DFT results

With r2SCANh, we obtain for CdCr2Te4 (Fd-3m, no. 227) a conventional cell volume of 1592 Å³ and a number of atoms in the cell of 56.

With r2SCAN-L, we obtain for PbTe (Cmcm, no. 63) a volume of the conventional unit cell of 284.8 Å³, a number of formula units Z of 4 and a volume per atom of 35.61 Å³.

With r2SCANh, we obtain for HgTe (P4_2/mnm, no. 136) a unit-cell volume (8 atoms) of 297.5 Å³.

Calculations on chalcopyrite ZnSiP2 (I-42d, no. 122) with PET-OMAD-S (machine-learned potential) yield a unit cell volume of 299.5 Å³ and a number of atoms in the cell of 16.

With MACE-MPA-0 (machine-learned potential), we obtain for Co2Ag (P4/mmm, no. 123) a cell volume V (Z = 1) of 52.25 Å³.

With r²SCAN, we obtain for TaBeB (P6_3/mmc, no. 194) a volume of the conventional unit cell of 59.22 Å³ and a number of atoms in the cell of 6.

Calculations on Ca4Cd4Si3Ge (I4mm, no. 107) with PET-OMat-S (machine-learned potential) yield a unit-cell volume of 570.6 Å³ and a number of atoms in the cell of 24.

Calculations on defect stannite ZnIn2Se4 with PBEsol yield a unit-cell volume of 372.9 Å³ and a number of atoms in the cell of 14.

With r2SCAN+rVV10, we obtain for CdIn2GeP4 (I-42m) a unit cell volume of 381.3 Å³ and a number of formula units Z of 2.

Calculations on NpRh2Ge2 (I4/mmm, no. 139) with r²SCAN yield a cell volume (Z = 2) of 179.5 Å³.

Calculations on U2Sb2BiAs (P-4m2, no. 115) with PBEsol yield a unit cell volume (6 atoms) of 150.3 Å³.

Calculations on AuO2 (P42/mnm) with r2SCAN+rVV10 yield a volume of the unit cell of 70.14 Å³ and a number of atoms in the cell of 6.

With r²SCAN, we obtain for K2S2O5 (P21/m) a unit-cell volume (Z = 2) of 316.1 Å³ and a volume per atom of 17.56 Å³.

With rVV10, we obtain for ScCl3 (R-3, no. 148) a volume of the conventional unit cell (hexagonal axes) of 616.1 Å³ and a number of formula units Z of 6.

Calculations on MoWO5 (I4mm, no. 107) with MACE-MPA-0 (machine-learned potential) yield a unit cell volume of 263.9 Å³ and a number of atoms in the cell of 14.

With r²SCAN, we obtain for CdIn2SnN4 (I-42m, no. 121) a cell volume (Z = 2) of 249.6 Å³.